1. tetragonal molybdenum dioxide: r2SCAN meta-GGA magnon bandwidth 411 meV